Simulation summary

| crystal | space group | case | theory | remark | result | experimental value |
|---|---|---|---|---|---|---|
| orthorhombic I3La | #63 | conduction-band electrons | HSE06 + spin-orbit coupling | - | Seebeck coefficient at 900 K and a carrier concentration of 1e+18 cm⁻³ -642 μV K⁻¹; Seebeck coefficient at 900 K and a carrier concentration of 1e+19 cm⁻³ -444 μV K⁻¹; Seebeck coefficient at 900 K and a carrier concentration of 1e+20 cm⁻³ -250 μV K⁻¹; Seebeck coefficient at 900 K and a carrier concentration of 1e+21 cm⁻³ -95 μV K⁻¹ | - |
| orthorhombic AgGeRhS4 | #74 | - | r²SCAN | without LO-TO splitting | highest Γ-point phonon frequency 410 1/cm | - |
| triclinic C8H12Br2O | #2 | - | r2SCAN+rVV10 | - | stiffness coefficient c45 -0.7 GPa; stiffness coefficient c46 -1.2 GPa; stiffness coefficient c56 -1.1 GPa | - |
| orthorhombic Ca2Co4GeSbSi2 | #38 | - | r²SCAN | - | mean atomic volume 16.2 A^3/atom | - |
| kusachiite (Bi2CuO4) | - | - | r²SCAN | - | modulus of rigidity 27.9 GPa; elastic modulus 72.7 GPa; Poisson coefficient 0.30; density 8.58 g/cm³; inverse volume compressibility 61.4 GPa; A_U 1.4 | density 8.64 g/cm³ (kusachiite, X-ray density) |
| trigonal As2BaLaPd2 | #164 | - | BEEF-vdW | - | density of states within about 0.4 eV of the Fermi energy 0.355 states/eV per atom | - |
| AlB2-type B2Pu | #191 | +2% uniaxial strain along [0001] | HSE | not the ground state | net spin moment 1.56 μB per atom | - |
| tetragonal InLaOY2 | #123 | on the lattice of Y2ScInO | HSE | - | density of states within about 0.2 eV of the Fermi energy 0.397 states/eV per atom | - |
| Ba2PdAg3Sb4 | P-4m2 | - | r2SCAN+rVV10 | - | reflectivity (450 nm) 42 %; reflectivity (550 nm) 38 %; reflectivity (633 nm) 32 %; reflectivity (650 nm) 34 % | - |
| perovskite-type CdO3V | - | - | r2SCAN+U | - | modulus of rigidity 93 GPa; elastic modulus 242 GPa | - |
| K2MoF6 | P-3m1 | - | r2SCAN+U | - | VBM offset between the two spin channels 2.98 eV; opposite-spin conduction band edge above the CBM 1.04 eV | - |
| orthorhombic LiN2V | #33 | (121) face | r²SCAN | - | γ_surf 1.55 J/m² | - |